DFT results

We ran MACE-MPA-0 (machine-learned potential) on Ba2MgB6O12 [R-3] and found that its unit cell volume (hexagonal axes, Z = 3) is 765.0 Å³.
We ran WC on the La-Zn-Ga compound LaZn₃Ga [I4mm, #107] and found that its cell volume (10 atoms) is 186.7 Å³ and its volume per atom is 18.67 Å³.
When SiO2 [Fddd] is calculated with SevenNet-l3i5 (machine-learned potential), the volume of the unit cell is 673.8 Å³ and the number of formula units Z is 16.
When the strontium tin nitride Sr₃SnN [Pm3̄m, #221] is calculated with r2SCAN+rVV10, the unit cell volume is 141.6 Å³ and the number of atoms in the cell is 5.
We ran DFT (r2SCAN) on the copper gallium osmium oxide Cu₈Ga₇OsO₁₆ [P1, #1] and found that its cell volume V is 372.5 Å³ and its number of atoms in the cell is 32.
When the Ta-W-Ru compound Ta₄WRu₃ [P4/mmm, #123] is calculated with hybrid DFT (HSE06), the unit cell volume is 127.1 Å³ and the number of atoms in the cell is 8.
We ran DFT (LDA) on the indium aluminum nitride InAl₃N₄ [P3m1, #156] and found that its volume of the unit cell is 91.30 Å³, its number of formula units Z is 1 and its volume per atom is 11.41 Å³.
When the manganese ruthenium bromide MnRuBr₆ [C2/m, #12] is calculated with r2SCAN+rVV10, the cell volume (Z = 2) is 434.8 Å³ and the volume per atom is 27.17 Å³.
When Cu2Al2TeSeS2 [P1] is calculated with r2SCAN+D3(BJ)-ATM, the unit cell volume is 167.4 Å³ and the number of formula units Z is 1.
When the calcium tin sulfide CaSnS₃ [R3̄c, #167] is calculated with DFT-PBEsol, the cell volume V (hexagonal axes, 30 atoms) is 678.8 Å³.
We ran hybrid DFT (HSE06) on ferruccite (sodium fluoborate) and found that its cell volume (24 atoms) is 296.2 Å³.
When BaSr5O6 [Cmmm] is calculated with DFT (r2SCAN), the conventional cell volume is 429.8 Å³ and the number of formula units Z is 2.
When Rb2MgGeTe4 [I-42m] is calculated with PET-OMAD-S (machine-learned potential), the cell volume V (Z = 2) is 544.2 Å³.
When the vanadium indium tin carbide V₄InSnC₂ [P6̄m2, #187] is calculated with DFT-PBEsol, the unit cell volume is 104.1 Å³ and the number of atoms in the cell is 8.
When Ca2B2O5 [P21/c] is calculated with DFT (r2SCAN), the unit cell volume is 432.4 Å³ and the number of atoms in the cell is 36.
We ran SevenNet-0 (machine-learned potential) on the Ru-Rh compound RuRh₄ [I4/m, #87] and found that its cell volume is 142.0 Å³ and its number of formula units Z is 2.
When MgLiVO4 [Cmcm] is calculated with PET-OMAD-S+D3(BJ) (machine-learned potential), the volume of the conventional unit cell (28 atoms) is 291.5 Å³.
When the Pt-Mn compound Pt₃Mn₄ [R3, #146] is calculated with MACE-MPA-0 (machine-learned potential) (remark: not the ground state), the unit-cell volume (hexagonal axes, 21 atoms) is 306.0 Å³.
We ran MACE-MPA-0 (machine-learned potential) on tetragonal perovskite barium titanium oxide and found that its cell volume V (Z = 1) is 67.18 Å³.
When GaAl₃N₃P [P3m1, #156] is calculated with MACE-MPA-0 (machine-learned potential), the unit cell volume (Z = 1) is 102.0 Å³.
We ran DFT-PBEsol on the cerium silver gold germanide Ce₂AgAuGe₂ [P3m1, #156] and found that its volume of the conventional unit cell is 129.6 Å³ and its number of atoms in the cell is 6.
We ran DFT-PBEsol on HfTiN2 [P4/mmm] and found that its conventional cell volume is 41.80 Å³ and its number of formula units Z is 1.
When Ca₃SnV₄(PO₄)₈ [Cm, #8] is calculated with hybrid DFT (HSE06), the unit cell volume (96 atoms) is 1184 Å³ and the volume per atom is 12.33 Å³.
We ran DFT (r2SCAN) on AgPdSbO₄ [Imma, #74] and found that its conventional cell volume is 380.0 Å³ and its number of formula units Z is 4.